Calculated properties

FeRh$_2$O$_6$ [P$\bar{3}$1m, no. 162]; r²SCAN+U; energy above hull: 137 meV/atom; states at Fermi level: 0.39 per eV per atom; unenhanced Sommerfeld coefficient: 8.19 mJ/(mol K²); density: 6.36 g/cm³
La$_2$Cu$_3$ZnSn$_4$ [P$\bar{4}$m2, no. 115]; r2SCAN; energy above hull: 0.0 meV/atom; cohesive energy: 3.92 eV/atom; states at Fermi level: 0.28 per eV per atom; unenhanced Sommerfeld coefficient: 6.6 mJ/(mol K²); density: 7.67 g/cm³; formation energy with spin-orbit coupling: -0.510 eV/atom
Sc$_4$P$_3$Se [Pm$\bar{3}$m, no. 221]; PET-OMAD-S (machine-learned potential); lowest optical phonon at the zone centre (negative if imaginary): 118.3 cm⁻¹; mean linear thermal expansion coefficient at 300 K: 12.73 10⁻⁶/K; mean Grüneisen parameter at 300 K: 1.755; heat capacity at constant pressure at 300 K: 182.40 J/(mol K); entropy at 298.15 K: 197.92 J/(mol K)
TlFeO3 [Pnma]; harmonic phonons (r²SCAN+U, with PBEsol+U's Born charges); ratio of the lowest phonon gap's upper edge to its lower (1 if there is no gap) by r2SCAN+U: 1; zero-point energy by r2SCAN+U: 55.9 meV per atom; vibrational entropy at 298 K by r2SCAN+U: 115.5 J/(mol K); harmonic heat capacity at 298 K by r2SCAN+U: 102.0 J/(mol K)